Computed values

## trigonal HfTiCN (P3m1, #156)
PBEsol results
cell volume: 43.15 Å³
number of atoms in the cell: 4

## SnGe (F-43m)
PBE results
cell volume (8 atoms): 239.9 Å³

## orthorhombic Ba₂ZrTiO₆ (Amm2, #38)
SevenNet-l3i5 (machine-learned potential) results
cell volume: 292.1 Å³
number of atoms in the cell: 20
volume per atom: 14.61 Å³

## rhombohedral Ta₂Al₃Ti₂ (R3̄m, #166)
HSE06 results
cell volume (hexagonal axes, 21 atoms): 344.9 Å³